Formula & Space group & Functional & Result \\
\hline
In5Au3Ni3Pd & P3m1, no. 156 & HSE & unit-cell volume 229.5 Å³; number of formula units Z 1 \\
YInAsBr3 & Pmmm & MACE-MPA-0 (machine-learned potential) & unit-cell volume (6 atoms) 188.6 Å³; volume per atom 31.43 Å³ \\
MnCuCsSe3 & P21/m, no. 11 & r²SCAN+rVV10 & unit-cell volume 302.4 Å³; number of atoms in the cell 12; volume per atom 25.20 Å³ \\
Pt4KB4 & I4/m, no. 87 & r²SCAN & unit-cell volume 248.6 Å³; number of formula units Z 2; volume per atom 13.81 Å³ \\
Rh2NaO4 & Fd-3m, no. 227 & r²SCAN & unit-cell volume (Z = 8) 674.8 Å³; volume per atom 12.05 Å³ \\
Sn2SeS & Pm, no. 6 & r²SCAN+rVV10 & unit-cell volume (4 atoms) 102.4 Å³ \\
AgCTeO3F3 & R-3, no. 148 & r²SCAN+rVV10 & unit-cell volume (hexagonal axes, Z = 6) 915.8 Å³ \\
NaRb2P & P63/mmc, no. 194 & r²SCAN+rVV10 & unit-cell volume (8 atoms) 264.5 Å³ \\
MgCu2-type SrAl2 & Fd-3m & GGA-PBEsol & unit-cell volume (Z = 8) 550.6 Å³; volume per atom 22.94 Å³ \\
antifluorite Na2Te & - & GGA-PBE & unit-cell volume 391.9 Å³; number of atoms in the cell 12; volume per atom 32.65 Å³ \\
Co7NbP24 & R-3, no. 148 & r²SCAN & unit-cell volume (hexagonal axes) 1430 Å³; number of atoms in the cell 96 \\
TiBr3Cl & C2, no. 5 & r²SCAN+D3(BJ) & unit-cell volume 565.1 Å³; number of atoms in the cell 20; volume per atom 28.25 Å³ \\